We ran BEEF-vdW on Sn4ZnMn3La2 (P-4m2) (remark: not the ground state) and found that its density of states within about 0.2 eV of the Fermi energy is 0.666 states/eV per atom, its spin polarization near E_F is -43.70 % and its maximum local spin moment is 3.491 Bohr magnetons. We ran r2SCAN meta-GGA on SnAu4Ag4 (I4/mmm) and found that its second-order elastic constant C11 is 136 GPa, its second-order elastic constant C12 is 95.3 GPa, its second-order elastic constant C13 is 110 GPa, its second-order elastic constant C33 is 135 GPa, its second-order elastic constant C44 is 36.0 GPa and its second-order elastic constant C66 is 16.9 GPa. We ran r²SCAN with spin–orbit coupling on electrons in Sr3Ga2P4 (Pnnm) (remark: The undoped crystal's own electrons and holes change the coefficient by 10 μV/K or more up to 10¹⁸ per cm³ at 900 K, and the second set's often at heavier doping and lower temperature too. Those values hang on the gap, and on giving electrons and holes the same relaxation time. r2SCAN usually makes a gap too narrow. HSE06 gives these bands a gap of 1.20 eV) and found that its 300 K Seebeck coefficient when doped to 1e+18 carriers per cubic centimeter is -490 uV/K, its 300 K Seebeck coefficient when doped to 1e+19 carriers per cubic centimeter is -295 uV/K, its 300 K Seebeck coefficient when doped to 1e+20 carriers per cubic centimeter is -120 uV/K and its 300 K Seebeck coefficient when doped to 1e+21 carriers per cubic centimeter is -16 uV/K. We ran r²SCAN+rVV10 on C12H10CdN6O3 (P-1) and found that its volume is 10.0 Å³/atom. When Zn3PdCa3 (C2/m) is calculated with r2SCAN meta-GGA, the CIELAB lightness L* is 84, the a* value is 1, the b* (CIELAB color) is 2 and the chroma C* is 3. We ran sX-LDA on IrTaNb2O8 (Imm2) and found that its calculated bandgap is 0.00 eV. When FeK2FCl4 (P4/mmm) is calculated with rSCAN (remark: not the ground state), the maximum local spin moment is 4.065 Bohr magnetons. We ran r2SCAN meta-GGA on W3Nb2 (I4/mmm) and found that its D_calc is 14.72 g/cm3, its decomposition energy (negative if stable) is 8 meV atom⁻¹, its cohesion energy is 7.41 eV atom⁻¹ and its D(E_F) is 0.47 per eV per atom. We ran r2SCAN meta-GGA on NiZrScSi2 (C2/m) and found that its second-order elastic constant C44 is 86.8 GPa, its second-order elastic constant C55 is 93.6 GPa, its second-order elastic constant C66 is 91.2 GPa, its second-order elastic constant C15 is 2.7 GPa, its second-order elastic constant C25 is 6.3 GPa and its second-order elastic constant C35 is 10.7 GPa. When Fe2MnGd2 (Immm) (under 5 GPa pressure) is calculated with DFT (PBEsol), the lowest zone-center optical phonon frequency (negative if imaginary) is 107.5 cm-1. When C22H32N2NiO10 (P1) is calculated with r²SCAN+rVV10, the magnetic moment is 0.03 μ_B/atom. We ran r²SCAN+rVV10 shifted to the HSE06 gap on K2InI3 (Immm) and found that its refractive index for 589 nm light polarised parallel to the a-axis is 2.07, its refractive index along the b axis at 589 nm is 2.24 and its refractive index along the c axis at 589 nm is 2.07. We ran r2SCAN meta-GGA on VTiMnSe4 (Cm) and found that its volume is 20.4 Å³/atom. We ran r2SCAN meta-GGA on AlIn3Se4 (P3m1) and found that its formation energy is -0.70 eV atom⁻¹. When Bi2SnS4 (C2/m) is calculated with r²SCAN+rVV10, the energy above the convex hull is 88 meV atom⁻¹, the cohesion energy is 3.37 eV atom⁻¹, the D_calc is 5.80 g/cm3 and the formation energy with SOC is -0.292 eV atom⁻¹. We ran r2SCAN meta-GGA on RhNi2Zr2 (P4/mbm) and found that its volume is 15.6 Å³/atom.